DFT results

We ran optB86b-vdW on TaVN2 (P-6m2) and found that its lowest zone-center optical phonon frequency (negative if imaginary) is 176.2 cm⁻¹.
We ran DFT-r2SCAN on Cs3CuO3 (No. 176) and found that its mass per unit volume is 4.59 g cm⁻³, its energy relative to the most stable decomposition products is 19 meV per atom and its energy of cohesion is 3.21 eV per atom.